DFT results

According to r²SCAN+rVV10, Rb$_2$Sr$_2$Au$_3$Bi in No. 166 has a unit cell volume (hexagonal axes) of 744.2 Å³ and a number of atoms in the cell of 24.

According to PET-OMat-S (machine-learned potential), AgIr in No. 123 has a volume of the unit cell (Z = 1) of 32.11 Å³.